First-principles data

* Cr(Se2O5)(HSeO3) (space group P2_1/c): r²SCAN+U shifted to the HSE06 gap absorption threshold for vertical transitions at α = 1 μm⁻¹ 4.76 eV, computed onset energy in excess of the band gap Eg 0.07 eV, optical absorption coefficient for vertical transitions at a wavelength of 589 nm 0.00 per μm, maximum theoretical PV efficiency for a 0.5-micrometer-thick absorber (direct absorption only) 0.0 %